First-principles data

ZnHgS2 (space group I-42d) / PBEsol / bulk elastic modulus 69 GPa
monoclinic CoIrHf3Si4 (space group Cm) / PET-OMat-S (machine-learned potential) / bulk elastic modulus 166 GPa
Pt2CuIn (space group I4/mmm) / r2SCAN / bulk elastic modulus 191 GPa
triclinic ZnMn2GaO6 (space group P1) / r²SCAN+U / bulk elastic modulus 200 GPa